Calculated properties

Within DFT-r2SCAN, Al8Fe4Zr [I4/mmm, no. 139] is found to have a volume of the unit cell (Z = 2) of 366.6 Å³.
Ag3Ca5 [P63/mcm, no. 193] was studied in DFT-r2SCAN, where its unit cell volume equals 474.9 Å³ and its number of atoms in the cell equals 16.